{"compound": "Cs3Ag3Bi2", "space_group": "I-43m", "method": "r2SCAN meta-GGA", "ρ [g cm⁻³]": 5.97, "E_hull (compound itself excluded from the hull) [meV/atom]": 152, "atomization energy per atom [eV per atom]": 2.10}